We ran DFT-PBE on KPt₄B₄ (I4/m) and found that its formation energy is -0.20 eV/atom.
When Sc₂YAlO₆ (R3) is calculated with DFT-PBE, the formation energy is -3.34 eV/atom.
We ran DFT-r2SCAN on NiTiS₂ (P3̄m1) and found that its formation energy is -1.12 eV/atom.
When Tl₂FePdF₆ (P4/mmm) is calculated with r²SCAN+U, the formation energy is -2.00 eV/atom.
When ZrSiTe (zirconium silicon telluride) (P6̄m2) is calculated with r²SCAN+rVV10, the formation energy is -0.74 eV/atom.
We ran r²SCAN+rVV10 on BaLaSbO (P4/nmm) and found that its formation energy is -2.31 eV/atom.
When LuCrB₄ (Cmmm) (without spin polarization) is calculated with DFT-PBE, the formation energy is -0.68 eV/atom.
When AlOSCl₅ (P2₁/m) is calculated with r²SCAN+D4, the formation energy is -1.22 eV/atom.